Simulation summary

## face-centered cubic gold (111) on cubic antiperovskite Sr<sub>3</sub>BiN (110)
r2SCAN+rVV10 results
remark: this method failed a lab check: work of separation
work per unit area to separate the interface into two free surfaces: 1.25 J m⁻²

## cubic silicon (100) on monoclinic strontium metaniobate (010), coincidence cell 2
r2SCAN+rVV10 results
work per unit area to separate the interface into two free surfaces: 1.58 J m⁻²
minimum distance across the interface d<sub>min</sub>: 1.67 Å
interface dipole barrier: 0.985 eV

## fcc copper (100) on orthorhombic gadolinium aluminate (100)
r2SCAN+rVV10 results
remark: this method failed a lab check: work of separation
work per unit area to separate the interface into two free surfaces: 1.31 J m⁻²

## indium monoselenide (0001) (P6<sub>3</sub>/mmc) on cubic rubidium hexachloroplatinate (111)
r2SCAN+rVV10 results
work per unit area to separate the interface into two free surfaces: 0.223 J m⁻²
minimum distance across the interface d<sub>min</sub>: 3.45 Å
interface dipole barrier: 0.215 eV

## Ca(111) on V2C(111) (ζ-Fe2N structure)
r2SCAN+rVV10 results
reversible work per unit area to separate the interface into two free surfaces: 2.13 J m⁻²
min(W<sub>sep</sub>, 2γ_metal): 1.12 J m⁻²
wetting angle θ: 0 deg
interface distance d<sub>int</sub>: 1.66 Å

## cubic TiW (111) [bcc (111)] on hexagonal SrAgP (0001)
r2SCAN+rVV10 results
remark: this method failed a lab check: work of separation
work per unit area to separate the interface into two free surfaces: 3.50 J m⁻²

## tetragonal iron palladium (100) on rhombohedral thorium(IV) nitride (0001)
r2SCAN+rVV10 results
remark: this method failed a lab check: work of separation
work per unit area to separate the interface into two free surfaces: 1.55 J m⁻²

## P63/mmc Tm(0001) on Fm-3m CsF(100)
r2SCAN+rVV10 results
remark: this method failed a lab check: work of separation
work per unit area to separate the interface into two free surfaces: 0.710 J m⁻²